amorphous Zr41Be23Ti14Cu12Ni10 | r²SCAN (remark: a learned potential made the glass) | states at Fermi level: 0.82 per eV per atom | bare Sommerfeld coefficient: 2.3 ×10⁻⁴ k_B/K per atom
GaFeSc (C2/m, monoclinic) | r²SCAN | energy above hull: 141 meV/atom | cohesive energy: 4.16 eV/atom | states at Fermi level: 0.65 per eV per atom | unenhanced Sommerfeld coefficient: 4.59 mJ/(mol K²) | density: 5.67 g/cm³
Mg3VO4 (Pm-3m) | harmonic phonons (r²SCAN+U, with PBEsol+U's Born charges) | ratio of the lowest phonon gap's upper edge to its lower (1 if there is no gap) by r2SCAN+U: 1.12 | zero-point energy by r2SCAN+U: 71.3 meV per atom | vibrational entropy at 298 K by r2SCAN+U: 116.0 J/(mol K) | harmonic heat capacity at 298 K by r2SCAN+U: 149.6 J/(mol K)
a-Ni27W73 | r²SCAN (remark: a learned potential made the glass; some cells are partly ordered) | states at Fermi level: 0.77 per eV per atom | bare Sommerfeld coefficient: 2.2 ×10⁻⁴ k_B/K per atom
HfMg2O4 (C2/m, monoclinic) | r²SCAN | volume at 300 K: 12.90 Å³/atom | density at 300 K: 5.35 g/cm³ | static bulk modulus: 141 GPa | bulk modulus at 0 K: 137 GPa | bulk modulus at 300 K: 136 GPa | heat capacity at constant pressure at 300 K: 131.6 J/(mol K)
Co6ScSi6 (P6/mmm, hexagonal) | r²SCAN | energy above hull: 101 meV/atom | cohesive energy: 5.12 eV/atom | states at Fermi level: 0.29 per eV per atom | unenhanced Sommerfeld coefficient: 8.7 mJ/(mol K²) | density: 6.20 g/cm³
Al9Fe4ErSi6 (P4_2/nmc, tetragonal) | r²SCAN | energy above hull: 0.0 meV/atom | states at Fermi level: 0.05 per eV per atom | unenhanced Sommerfeld coefficient: 2.4 mJ/(mol K²) | density: 4.80 g/cm³
Co4RuZr (F-43m, cubic), -2% equibiaxial strain in (001) | PBEsol+DMFT | electronic heat capacity coefficient γ: 70.44 mJ/(mol K²)
C40 niobium disilicide (NbSi2) | r²SCAN | specific heat at 300 K: 0.443 J/(g K) | electrons part of heat capacity: 0.6 J/(mol K)
WMoRuPt (Pmmm) | PBEsol+DMFT | electronic heat capacity coefficient γ: 6.152 mJ/(mol K²)
Ca2La2RhPt2 (C2/m) | r²SCAN | energy above hull: 90 meV/atom | cohesive energy: 4.98 eV/atom | states at Fermi level: 0.60 per eV per atom | unenhanced Sommerfeld coefficient: 9.94 mJ/(mol K²) | density: 7.25 g/cm³ | formation energy with spin-orbit coupling: -0.826 eV/atom
lithium aluminum selenide (LiAlSe2) (Pna2_1, orthorhombic) | r²SCAN | isochoric heat capacity (50 K): 25.2 J/(mol K) | isochoric heat capacity (100 K): 49.2 J/(mol K) | isochoric heat capacity (200 K): 77.6 J/(mol K) | isochoric heat capacity (298 K): 88.4 J/(mol K) | isochoric heat capacity (600 K): 96.8 J/(mol K) | isochoric heat capacity (1000 K): 98.8 J/(mol K)